Computed values

compound	space group	method	result
Hf2TaVGe2	Immm	DFT (r2SCAN)	states at the Fermi level per eV per atom of its element (Hf 5d) 0.45; states at the Fermi level per eV per atom of its element (Ta 5d) 0.44; states at the Fermi level per eV per atom of its element (V 3d) 0.85; states at the Fermi level per eV per atom of its element (Ge 4s) 0.003; states at the Fermi level per eV per atom of its element (Ge 4p) 0.081
rhombohedral ZnAu$_{2}$Y$_{4}$	R$\bar{3}$m, no. 166	DFT (r2SCAN)	states at the Fermi level per eV per atom of its element (Y 4d) 0.72; states at the Fermi level per eV per atom of its element (Au 5d) 0.077; states at the Fermi level per eV per atom of its element (Zn 3d) 0.010
orthorhombic InY$_{5}$	Cmmm, no. 65	DFT (r2SCAN)	states at the Fermi level per eV per atom of its element (Y 4d) 1.06; states at the Fermi level per eV per atom of its element (In 5s) 0.012; states at the Fermi level per eV per atom of its element (In 5p) 0.24
tetragonal Bi$_{5}$In$_{2}$Ba$_{2}$	P4/mmm, no. 123	r2SCAN+rVV10	states at the Fermi level per eV per atom of its element (Ba 5d) 0.35; states at the Fermi level per eV per atom of its element (In 5s) 0.036; states at the Fermi level per eV per atom of its element (In 5p) 0.40; states at the Fermi level per eV per atom of its element (Bi 6s) 0.055; states at the Fermi level per eV per atom of its element (Bi 6p) 0.63
orthorhombic Pt$_{2}$FeW	Pmmm, no. 47	DFT (r2SCAN)	states at the Fermi level per eV per atom of its element (W 5d) 0.85; states at the Fermi level per eV per atom of its element (Fe 3d) 0.51; states at the Fermi level per eV per atom of its element (Pt 5d) 0.29
orthorhombic Ni$_{2}$BaN$_{4}$	Cmmm, no. 65	DFT (r2SCAN)	states at the Fermi level per eV per atom of its element (Ba 5d) 0.20; states at the Fermi level per eV per atom of its element (Ni 3d) 0.23; states at the Fermi level per eV per atom of its element (N 2p) 0.13
TiRhGe	P-62m	DFT (r2SCAN)	states at the Fermi level per eV per atom of its element (Ti 3d) 1.36; states at the Fermi level per eV per atom of its element (Rh 4d) 0.79; states at the Fermi level per eV per atom of its element (Ge 4s) 0.034; states at the Fermi level per eV per atom of its element (Ge 4p) 0.20
cubic BiPdYb	F$\bar{4}$3m, no. 216	r2SCAN+rVV10	states at the Fermi level per eV per atom of its element (Yb 5d) 0.41; states at the Fermi level per eV per atom of its element (Yb 4f) 4.85; states at the Fermi level per eV per atom of its element (Pd 4d) 0.29; states at the Fermi level per eV per atom of its element (Bi 6s) 0.014; states at the Fermi level per eV per atom of its element (Bi 6p) 0.56
ScCu3	Pm-3n	DFT (r2SCAN)	states at the Fermi level per eV per atom of its element (Sc 3d) 0.035; states at the Fermi level per eV per atom of its element (Cu 3d) 0.009
La2Pt4GaAs3	P-4m2	DFT (r2SCAN)	states at the Fermi level per eV per atom of its element (La 5d) 0.38; states at the Fermi level per eV per atom of its element (La 4f) 0.099; states at the Fermi level per eV per atom of its element (Pt 5d) 0.27; states at the Fermi level per eV per atom of its element (Ga 4s) 0.091; states at the Fermi level per eV per atom of its element (Ga 4p) 0.30; states at the Fermi level per eV per atom of its element (As 4s) 0.045
cubic Ga$_{2}$La$_{6}$ON	Fm$\bar{3}$m, no. 225	r2SCAN+rVV10	states at the Fermi level per eV per atom of its element (La 5d) 0.53; states at the Fermi level per eV per atom of its element (La 4f) 0.064; states at the Fermi level per eV per atom of its element (Ga 4s) 0.002; states at the Fermi level per eV per atom of its element (Ga 4p) 0.17; states at the Fermi level per eV per atom of its element (O 2p) 0.022; states at the Fermi level per eV per atom of its element (N 2p) 0.024
Ba2Pt4Zn3In	P-4m2	DFT (r2SCAN)	states at the Fermi level per eV per atom of its element (Ba 5d) 0.44; states at the Fermi level per eV per atom of its element (Pt 5d) 0.21; states at the Fermi level per eV per atom of its element (Zn 3d) 0.007; states at the Fermi level per eV per atom of its element (In 5s) 0.082; states at the Fermi level per eV per atom of its element (In 5p) 0.69
tetragonal Sn$_{3}$GaCu$_{4}$La$_{2}$	P$\bar{4}$m2, no. 115	DFT (r2SCAN)	states at the Fermi level per eV per atom of its element (Sn 5p) 0.37
SrCoIrO6	P312	r2SCAN+U	states at the Fermi level per eV per atom of its element (Sr 4d) 0.040; states at the Fermi level per eV per atom of its element (Co 3d) 0.23; states at the Fermi level per eV per atom of its element (Ir 5d) 0.67; states at the Fermi level per eV per atom of its element (O 2p) 0.20
tetragonal Ir$_{12}$TaTi$_{3}$	P4/mmm, no. 123	DFT (r2SCAN)	states at the Fermi level per eV per atom of its element (Ti 3d) 0.28; states at the Fermi level per eV per atom of its element (Ta 5d) 0.20; states at the Fermi level per eV per atom of its element (Ir 5d) 0.55
orthorhombic Zn$_{2}$CuCa	Cmcm, no. 63	DFT (r2SCAN)	states at the Fermi level per eV per atom of its element (Ca 3d) 0.52; states at the Fermi level per eV per atom of its element (Cu 3d) 0.066; states at the Fermi level per eV per atom of its element (Zn 3d) 0.007
tetragonal VNb$_{2}$Ge$_{2}$	P4/mbm, no. 127	DFT (r2SCAN)	states at the Fermi level per eV per atom of its element (Nb 4d) 0.49; states at the Fermi level per eV per atom of its element (V 3d) 0.88; states at the Fermi level per eV per atom of its element (Ge 4s) 0.006; states at the Fermi level per eV per atom of its element (Ge 4p) 0.053
monoclinic PdNi$_{3}$TiHf$_{2}$As$_{4}$	Pm, no. 6	DFT (r2SCAN)	states at the Fermi level per eV per atom of its element (Hf 5d) 0.14; states at the Fermi level per eV per atom of its element (Ti 3d) 0.27; states at the Fermi level per eV per atom of its element (Ni 3d) 0.12; states at the Fermi level per eV per atom of its element (Pd 4d) 0.055; states at the Fermi level per eV per atom of its element (As 4s) 0.003; states at the Fermi level per eV per atom of its element (As 4p) 0.053
tetragonal AlInRh$_{2}$Fe$_{2}$Ti$_{2}$	P$\bar{4}$m2, no. 115	DFT (r2SCAN)	states at the Fermi level per eV per atom of its element (Ti 3d) 0.33; states at the Fermi level per eV per atom of its element (Fe 3d) 0.50; states at the Fermi level per eV per atom of its element (Rh 4d) 0.25; states at the Fermi level per eV per atom of its element (In 5s) 0.012; states at the Fermi level per eV per atom of its element (In 5p) 0.15; states at the Fermi level per eV per atom of its element (Al 3p) 0.20
HfWMn2	Fm-3m	DFT (r2SCAN)	states at the Fermi level per eV per atom of its element (Hf 5d) 0.15; states at the Fermi level per eV per atom of its element (W 5d) 0.15; states at the Fermi level per eV per atom of its element (Mn 3d) 0.28
hexagonal Al$_{3}$RhLa$_{3}$Ge$_{2}$	P$\bar{6}$2m, no. 189	DFT (r2SCAN)	states at the Fermi level per eV per atom of its element (La 5d) 0.51; states at the Fermi level per eV per atom of its element (La 4f) 0.045; states at the Fermi level per eV per atom of its element (Rh 4d) 0.24; states at the Fermi level per eV per atom of its element (Al 3p) 0.17; states at the Fermi level per eV per atom of its element (Ge 4s) 0.007; states at the Fermi level per eV per atom of its element (Ge 4p) 0.077
monoclinic PdIr$_{4}$La$_{7}$	Cm, no. 8	DFT (r2SCAN)	states at the Fermi level per eV per atom of its element (La 5d) 0.67; states at the Fermi level per eV per atom of its element (La 4f) 0.063; states at the Fermi level per eV per atom of its element (Ir 5d) 0.14; states at the Fermi level per eV per atom of its element (Pd 4d) 0.050
tetragonal Sn$_{13}$Ni$_{4}$Ca$_{7}$	P4/m, no. 83	DFT (r2SCAN)	states at the Fermi level per eV per atom of its element (Ca 3d) 0.30; states at the Fermi level per eV per atom of its element (Ni 3d) 0.48; states at the Fermi level per eV per atom of its element (Sn 5s) 0.053; states at the Fermi level per eV per atom of its element (Sn 5p) 0.38
Y7Zn2Te2	Imm2	DFT (r2SCAN)	states at the Fermi level per eV per atom of its element (Y 4d) 0.92; states at the Fermi level per eV per atom of its element (Zn 3d) 0.017; states at the Fermi level per eV per atom of its element (Te 5s) 0.008; states at the Fermi level per eV per atom of its element (Te 5p) 0.044
MgMn2Au8	C2/m	DFT (r2SCAN)	states at the Fermi level per eV per atom of its element (Mn 3d) 0.30; states at the Fermi level per eV per atom of its element (Au 5d) 0.060
cubic ZnNaRb$_{2}$F$_{6}$	Fm$\bar{3}$m, no. 225	DFT (r2SCAN)	states at the Fermi level per eV per atom of its element (Zn 3d) 1.56; states at the Fermi level per eV per atom of its element (F 2p) 0.78
LaCuZn11	C2/m	DFT (r2SCAN)	states at the Fermi level per eV per atom of its element (La 5d) 0.70; states at the Fermi level per eV per atom of its element (La 4f) 0.078; states at the Fermi level per eV per atom of its element (Cu 3d) 0.070; states at the Fermi level per eV per atom of its element (Zn 3d) 0.006
orthorhombic Ru$_{8}$Y$_{3}$B$_{6}$	Fmmm, no. 69	DFT (r2SCAN)	states at the Fermi level per eV per atom of its element (Y 4d) 0.26; states at the Fermi level per eV per atom of its element (Ru 4d) 1.06; states at the Fermi level per eV per atom of its element (B 2p) 0.17
monoclinic AlRuLa$_{4}$	C2/c, no. 15	DFT (r2SCAN)	states at the Fermi level per eV per atom of its element (La 5d) 1.12; states at the Fermi level per eV per atom of its element (La 4f) 0.11; states at the Fermi level per eV per atom of its element (Ru 4d) 0.46; states at the Fermi level per eV per atom of its element (Al 3p) 0.49
Nd4Sb3	I-43d	r2SCAN+rVV10	states at the Fermi level per eV per atom of its element (Nd 5d) 1.46; states at the Fermi level per eV per atom of its element (Sb 5s) 0.010; states at the Fermi level per eV per atom of its element (Sb 5p) 0.19
orthorhombic Mg$_{3}$Ba$_{2}$	Fdd2, no. 43	DFT (r2SCAN)	states at the Fermi level per eV per atom of its element (Ba 5d) 1.27
orthorhombic Zr$_{4}$Sc	Imma, no. 74	DFT (r2SCAN)	states at the Fermi level per eV per atom of its element (Sc 3d) 0.54; states at the Fermi level per eV per atom of its element (Zr 4d) 0.81